Calculated properties

With GGA-PBEsol, we obtain for MnPd2Li in Fm-3m a conventional cell volume (16 atoms) of 217.3 Å³.
With GGA-PBE, we obtain for YTaSe4 in C2/c a unit cell volume of 603.3 Å³, a number of atoms in the cell of 24 and a volume per atom of 25.14 Å³.